TiNaRb2OF5 (space group I4mm, no. 107) | r²SCAN shifted to the HSE06 gap | refractive index at long wavelengths: 1.55 | electronic permittivity: 2.40 | refractive index at 589 nm: 1.56 | birefringence at long wavelengths: 0.124 | birefringence at 589 nm: 0.136 | Abbe number: 57
NbTi3Sb (space group P-1, no. 2) | r²SCAN | bulk modulus: 124 GPa
Au5Co (space group C2/m, no. 12) | r²SCAN (remark: doubtful: the cell may not be fully relaxed) | volume: 16.7 Å³ per atom
SrSF (space group Cmce, no. 64) | r²SCAN | static permittivity: 8.5